Computed values

According to DFT-r2SCAN, Sc$_{6}$SiP$_{2}$Se$_{3}$ (C2/m) has a unit cell volume (24 atoms) of 478.3 Å³ and a volume per atom of 19.93 Å³.
According to MS-PBEl, Mg3Y4Sn (R-3m) has a cell volume V (hexagonal axes) of 651.8 Å³ and a number of formula units Z of 3.
According to DFT-HSE06, Sc$_{2}$TaRu$_{3}$Si$_{3}$ (Amm2) has a unit cell volume of 269.3 Å³ and a number of atoms in the cell of 18.
According to r2SCAN+rVV10, Tl$_{2}$CaMgCl$_{6}$ (C2/m) has a volume of the conventional unit cell (20 atoms) of 527.4 Å³ and a volume per atom of 26.37 Å³.
According to r2SCANh, triclinic La$_{2}$W$_{2}$O$_{9}$ has a conventional cell volume (26 atoms) of 348.9 Å³ and a volume per atom of 13.42 Å³.
According to DFT-PBEsol, B2 NiTi has a unit-cell volume (Z = 1) of 26.13 Å³.
According to MACE-MPA-0 (machine-learned potential), CsNaOsO$_{4}$ (I$\bar{4}$) has a unit cell volume (14 atoms) of 333.7 Å³.
According to optPBE-vdW, K$_{2}$CaHfSe$_{4}$ (P2/m) has a unit cell volume of 226.0 Å³, a number of atoms in the cell of 8 and a volume per atom of 28.25 Å³.
At the DFT-r2SCAN level, Ni$_{2}$MnS$_{3}$ (Imm2) shows a volume of the unit cell (12 atoms) of 214.0 Å³ and a volume per atom of 17.83 Å³.
At the DFT-r2SCAN level, titanium hydride (P6$_{3}$mc) shows a unit-cell volume of 44.04 Å³ and a number of atoms in the cell of 6.
According to PET-MAD-S 1.6 (machine-learned potential), Ba$_{2}$Hf$_{2}$P$_{3}$F$_{3}$ (P$\bar{6}$m2) has a conventional cell volume (10 atoms) of 233.0 Å³.
According to DFT-r2SCAN, Co$_{4}$Rh (I4/m) has a cell volume V (Z = 2) of 116.6 Å³.
According to DFT-r2SCAN, Mn3GeC (Pm-3m) has a cell volume of 63.90 Å³ and a number of atoms in the cell of 5.
According to SCAN+rVV10, Pt$_{2}$CuIn (I4/mmm) has a unit cell volume (Z = 2) of 119.5 Å³.
According to OFR2, PbAl2SnO6 (Amm2) has a cell volume V of 225.6 Å³ and a number of formula units Z of 2.
At the SG4 level, V$_{2}$WFe (Fm$\bar{3}$m) shows a conventional cell volume of 205.4 Å³ and a number of formula units Z of 4.